DFT results

SnGe₂C₄Si [I-4] | r2SCAN+D3(BJ) | volume of the unit cell (16 atoms): 197.1 Å³
RbAuC2 [P4/mmm] | r2SCAN | unit cell volume (4 atoms): 104.7 Å³ | volume per atom: 26.18 Å³
MgZnO₂ [P4/mmm] | LDA+U | conventional cell volume: 36.96 Å³ | number of formula units Z: 1
AgCu₃ [Imma] | EAM (force field) | cell volume (Z = 4): 212.1 Å³